Computed values

DFT (r2SCAN) gives yttrium nickel sulfide (Y₇Ni₂S₂) (Imm2, #44) an energy above hull of 65 meV/atom, a cohesive energy of 4.92 eV/atom, a states at Fermi level of 0.63 per eV per atom, an unenhanced Sommerfeld coefficient of 16.4 mJ/(mol K²) and a density of 5.10 g/cm³.

DFT (r2SCAN) gives ordered Hf₁.₅Ti₁.₅In (Pmmm, #47) an energy above hull of 18 meV/atom, a cohesive energy of 4.91 eV/atom, a states at Fermi level of 0.70 per eV per atom, an unenhanced Sommerfeld coefficient of 6.60 mJ/(mol K²), a density of 9.44 g/cm³ and a formation energy with spin-orbit coupling of -0.174 eV/atom.